Simulation summary

When B2 PtTi is calculated with PW91, the unit-cell volume (Z = 1) is 32.23 Å³.

We ran DFT-PBEsol on Cr2CaSrO8 [C2/m] and found that its unit-cell volume is 342.1 Å³, its number of formula units Z is 2 and its volume per atom is 14.25 Å³.

When beta-BiKSe2 is calculated with HSEsol, the unit-cell volume (hexagonal axes) is 353.5 Å³ and the number of formula units Z is 3.

When ZrRhPtAu [Pmmm] is calculated with DFT (LDA), the unit-cell volume is 62.91 Å³ and the number of atoms in the cell is 4.

We ran DFT-r2SCAN on Fe4Zn3S9 [P1] and found that its unit-cell volume is 1009 Å³ and its number of formula units Z is 3.

We ran DFT-PBEsol on Au2AgSn [Amm2] and found that its unit-cell volume (Z = 4) is 293.1 Å³ and its volume per atom is 18.32 Å³.

When Zn2CaAsP [P3m1] is calculated with PET-OMat-S (machine-learned potential), the unit-cell volume (5 atoms) is 102.1 Å³.

We ran GFN1-xTB (tight binding) on In5As4Sb [R-3m] (remark: doubtful: it relaxed to a cell whose proportions differ from the given one's by over 8%) and found that its unit-cell volume (hexagonal axes) is 600.2 Å³ and its number of atoms in the cell is 30.

When Ba2SnTiO6 [Amm2] is calculated with DFT-r2SCAN, the unit-cell volume is 274.5 Å³, the number of atoms in the cell is 20 and the volume per atom is 13.73 Å³.

When AlWO4 [C2/m] is calculated with DFT-HSE06, the unit-cell volume is 236.1 Å³, the number of formula units Z is 4 and the volume per atom is 9.839 Å³.

We ran DFT-PBEsol on Zn3AsPO8 [P1] and found that its unit-cell volume (13 atoms) is 152.1 Å³ and its volume per atom is 11.70 Å³.

We ran r2SCAN+U+rVV10 on LiCo(CO3)2·4H2O [Cc] and found that its unit-cell volume (88 atoms) is 873.0 Å³.